Simulation summary

| Formula | Symmetry | Method | Result |
|---|---|---|---|
| AlBAs<sub>2</sub> | P-4m2, no. 115 | MACE-MPA-0 (machine-learned potential) | cell volume 74.21 Å³; number of formula units Z 1 |
| PdPtHfMg | F-43m, no. 216 | r2SCAN+D3(BJ)-ATM | cell volume 268.8 Å³; number of formula units Z 4 |
| Pb2ZnS3 | Immm | MACE-MPA-0 (machine-learned potential) | cell volume 281.7 Å³; number of formula units Z 2 |
| Co<sub>2</sub>TiSi<sub>6</sub> | P-3m1, no. 164 | DFT (PBEsol) | cell volume 124.6 Å³; number of formula units Z 1 |
| Mg<sub>2</sub>Sc<sub>2</sub>N | R-3m, no. 166 | vdW-DF-cx | cell volume (hexagonal axes) 277.3 Å³; number of formula units Z 3 |
| WTiLi<sub>2</sub>F<sub>12</sub> | R-3m, no. 166 | PBE+D3(BJ) | cell volume (hexagonal axes, Z = 3) 763.3 Å³ |
| CdRh<sub>2</sub>Lu<sub>3</sub> | P4/mmm, no. 123 | r2SCAN+rVV10 | cell volume (Z = 1) 120.5 Å³ |
| CoPtSi<sub>2</sub> | Pmn2<sub>1</sub>, no. 31 | DFT (PBEsol) | cell volume (8 atoms) 105.4 Å³; volume per atom 13.18 Å³ |
| Ge<sub>3</sub>C | R-3m, no. 166 | hybrid DFT (HSE06) | cell volume (hexagonal axes) 413.2 Å³; number of atoms in the cell 24; volume per atom 17.21 Å³ |
| LaSbO<sub>2</sub>Te | I4mm, no. 107 | DFT (r2SCAN) | cell volume 202.8 Å³; number of formula units Z 2; volume per atom 20.28 Å³ |
| ZrHf<sub>2</sub>SSe<sub>3</sub>Te<sub>2</sub> | Cm, no. 8 | r2SCAN+D3(BJ) | cell volume 483.7 Å³; number of atoms in the cell 18 |
| Mg2HfPb | P4/mmm | hybrid DFT (HSE06) | cell volume 86.94 Å³; number of formula units Z 1; volume per atom 21.74 Å³ |
| Sr<sub>4</sub>S<sub>3</sub>O | Pm-3m, no. 221 | DFT (PBEsol) | cell volume 196.5 Å³; number of atoms in the cell 8 |
| PtMo | Pmma, no. 51 | r2SCANh | cell volume 59.92 Å³; number of formula units Z 2 |
| Co2Fe2Ni | I4mm | MEAM (force field) | cell volume (10 atoms) 113.6 Å³ |
| PtSi3P2 | P1 | DFT (r2SCAN) | cell volume (12 atoms) 205.6 Å³ |